Calculated properties

N12 run on LaPd2Al [Pmmn] finished: unit cell volume (8 atoms) = 164.0 Å³
EAM (force field) run on tetragonal Au8Mg3Pd [No. 115] finished: volume of the conventional unit cell = 219.6 Å³, number of formula units Z = 1, volume per atom = 18.30 Å³
PET-OMat-S (machine-learned potential) run on monoclinic Cd2Pb4S3Se3 [No. 12] finished: cell volume = 634.2 Å³, number of formula units Z = 2
r2SCAN+rVV10 run on monoclinic AgCl5NaPu [No. 15] finished: unit cell volume = 884.8 Å³, number of atoms in the cell = 32, volume per atom = 27.65 Å³
r2SCAN+rVV10 run on tetragonal F4Sn [No. 139] finished: unit-cell volume = 126.6 Å³, number of formula units Z = 2
r²SCAN run on CaCu2O4 [I41/a] finished: volume of the unit cell = 305.8 Å³, number of formula units Z = 4
r2SCAN+rVV10 run on K2SeS5 [P1] finished: volume of the unit cell (8 atoms) = 242.1 Å³, volume per atom = 30.26 Å³
GGA-PBEsol run on orthorhombic GdIr3Pt2 [No. 65] finished: cell volume = 207.1 Å³, number of formula units Z = 2
TM run on orthorhombic AlGeNO2 [No. 74] finished: unit cell volume (20 atoms) = 187.7 Å³
r²SCAN run on beta-Sn [I41/amd] finished: cell volume = 110.3 Å³, number of atoms in the cell = 4, volume per atom = 27.58 Å³
r2SCAN+rVV10 run on cubic As4SiSr4 [No. 218] finished: volume of the conventional unit cell (72 atoms) = 2055 Å³
GGA-PBEsol run on monoclinic MgO4W [No. 14] finished: unit cell volume (24 atoms) = 649.3 Å³
GGA-PBEsol run on Ti5TaC6 [C2/m] finished: unit cell volume = 242.8 Å³, number of formula units Z = 2
PET-OMat-S (machine-learned potential) run on tetragonal AlCuNi2 [No. 119] finished: cell volume V = 92.74 Å³, number of formula units Z = 2, volume per atom = 11.59 Å³
r2SCAN+rVV10 run on Sr2GaN [Pnma] finished: cell volume = 386.2 Å³, number of atoms in the cell = 16
r²SCAN run on tetragonal N3Ti2W2 [No. 139] finished: unit cell volume = 150.2 Å³, number of formula units Z = 2
GGA-PBEsol run on HfTaFe2Ga10 [I4/mmm] finished: conventional cell volume = 433.2 Å³, number of formula units Z = 2, volume per atom = 15.47 Å³
PET-OMat-S (machine-learned potential) run on rhombohedral CGaHf2 [No. 160] finished: conventional cell volume (hexagonal axes, Z = 3) = 198.0 Å³, volume per atom = 16.50 Å³
PBEsol+SOC run on MgNi2Te3 [P6322] finished: unit cell volume (Z = 2) = 241.8 Å³
r2SCAN+rVV10 run on BaBiO2I [I4mm] finished: unit cell volume (10 atoms) = 240.7 Å³
WC run on orthorhombic Br3CsCu2 [No. 63] (remark: doubtful: it relaxed to a cell whose proportions differ from the given one's by over 8%) finished: volume of the conventional unit cell = 674.5 Å³, number of formula units Z = 4
r2SCAN+rVV10 run on tetragonal FeRuSi2Tb2 [No. 115] finished: volume of the conventional unit cell = 109.9 Å³, number of atoms in the cell = 6, volume per atom = 18.31 Å³
r²SCAN run on Rb2KTlI4 [P2/m] finished: unit cell volume = 379.1 Å³, number of atoms in the cell = 8, volume per atom = 47.38 Å³
r²SCAN run on TiTaCN [P4/mmm] finished: unit-cell volume = 41.52 Å³, number of atoms in the cell = 4, volume per atom = 10.38 Å³
r²SCAN run on orthorhombic NNbO3Sr2 [No. 63] finished: unit-cell volume (28 atoms) = 414.4 Å³, volume per atom = 14.80 Å³
r²SCAN run on tetragonal GeS2 [No. 115] finished: unit-cell volume (Z = 1) = 71.61 Å³, volume per atom = 23.87 Å³
GGA-PBEsol run on monoclinic NiRu2 [No. 12] finished: volume of the conventional unit cell (12 atoms) = 149.4 Å³
r2SCAN+rVV10 run on γ-O2Se finished: unit cell volume (24 atoms) = 333.6 Å³
HSE run on Hf4Mo [R-3m] finished: unit cell volume (hexagonal axes) = 312.4 Å³, number of formula units Z = 3
GGA-PBEsol run on orthorhombic GeNb5 [No. 65] finished: unit cell volume = 204.1 Å³, number of atoms in the cell = 12
PBEsol+D3 run on rhombohedral Cu2MgSe2 [No. 166] finished: unit cell volume (hexagonal axes) = 261.8 Å³, number of formula units Z = 3, volume per atom = 17.45 Å³
GGA-PBE run on tetragonal Mo2N [No. 141] finished: volume of the conventional unit cell = 145.2 Å³, number of formula units Z = 4